First-principles data

Within SevenNet-0+D3(BJ) (machine-learned potential), orthorhombic Cs₂Pt₃S₄ [Fmmm] is found to have a unit cell volume (36 atoms) of 942.1 Å³ and a volume per atom of 26.17 Å³.
rhombohedral Be₄BO₄N [R3m] was studied in PBE, where its unit cell volume (hexagonal axes, Z = 3) equals 203.1 Å³ and its volume per atom equals 6.770 Å³.
VCl4 [P21/c] was studied in r2SCAN+U, where its unit cell volume equals 622.0 Å³, its number of atoms in the cell equals 20 and its volume per atom equals 31.10 Å³.
orthorhombic NbMoCSi [Pmm2] was studied in SevenNet-0 (machine-learned potential), where its unit cell volume equals 107.4 Å³ and its number of formula units Z equals 2.
diamond (C) was studied in PBE, where its unit cell volume equals 45.54 Å³, its number of atoms in the cell equals 8 and its volume per atom equals 5.693 Å³.
orthorhombic AlIn₂N₃ [Cmc2₁] was studied in PET-OMAD-S (machine-learned potential), where its unit cell volume (24 atoms) equals 326.2 Å³ and its volume per atom equals 13.59 Å³.
Within PBE+D3(BJ), trigonal IrSe₂ [P3̄m1] is found to have a unit cell volume of 58.29 Å³, a number of formula units Z of 1 and a volume per atom of 19.43 Å³.
Within PBEsol, Hf3SnO8 [P-4m2] is found to have a unit cell volume of 131.9 Å³, a number of atoms in the cell of 12 and a volume per atom of 10.99 Å³.
orthorhombic TaWAs₄ [Cmmm] was studied in PBE, where its unit cell volume equals 199.4 Å³ and its number of atoms in the cell equals 12.
tetragonal Ni₃Pd [I4/mmm] was studied in r2SCAN, where its unit cell volume equals 187.8 Å³, its number of atoms in the cell equals 16 and its volume per atom equals 11.74 Å³.
hexagonal CaCuSi₂ [P6₃/mmc] was studied in AM05, where its unit cell volume (8 atoms) equals 143.0 Å³.
Within PBE+U, cubic LuTlNi₆O₈ [Pm3̄] is found to have a unit cell volume (Z = 1) of 181.1 Å³.
Within vdW-DF2, NbGe2 [I4/mmm] is found to have a unit cell volume of 109.3 Å³ and a number of formula units Z of 2.
Within r2SCAN+rVV10, rhombohedral Bi₂Se₂S [R3̄m] is found to have a unit cell volume (hexagonal axes) of 420.9 Å³ and a number of atoms in the cell of 15.
Within PBE, orthorhombic Y₃Os₈B₆ [Fmmm] is found to have a unit cell volume of 932.3 Å³, a number of formula units Z of 4 and a volume per atom of 13.71 Å³.
YGaAlN3 [Cm] was studied in revPBE, where its unit cell volume (24 atoms) equals 320.9 Å³.
monoclinic ordered ZrPtSi₀.₂₅Ge₀.₇₅ [Pm] was studied in r2SCAN+SOC, where its unit cell volume (12 atoms) equals 202.9 Å³.
LaW2SiGeC [P4mm] was studied in r2SCAN, where its unit cell volume (6 atoms) equals 100.0 Å³.
cubic GaAlO₃ [Pm3̄m] was studied in LDA, where its unit cell volume equals 46.41 Å³ and its number of atoms in the cell equals 5.
orthorhombic AgCdInS₃ [C222] was studied in r2SCAN+rVV10, where its unit cell volume equals 587.3 Å³, its number of atoms in the cell equals 24 and its volume per atom equals 24.47 Å³.
orthorhombic CuSnPAs [I2₁2₁2₁] was studied in PET-OMat-S (machine-learned potential), where its unit cell volume equals 369.0 Å³, its number of atoms in the cell equals 16 and its volume per atom equals 23.06 Å³.
cubic ordered Zr₀.₇₅Ti₀.₂₅AgIn [P4̄3m] was studied in r2SCAN, where its unit cell volume (12 atoms) equals 266.0 Å³.
monoclinic CuHg₂InSe₄ [Cm] was studied in vdW-DF3-opt1, where its unit cell volume (16 atoms) equals 426.0 Å³.
Within GFN1-xTB (tight binding), tetragonal Ge₃Sn [P4̄m2] is found to have a unit cell volume of 104.3 Å³ and a number of formula units Z of 1.